crystal & symmetry & system & method & Drude plasma frequency from r2SCAN, SOC-corrected where applicable [eV] \\
\hline
SrHgAl & Pnma, orthorhombic & spin-orbit: if heavy & the bands' velocities (r2SCAN, with PBEsol's spin-orbit correction) & 3.10 \\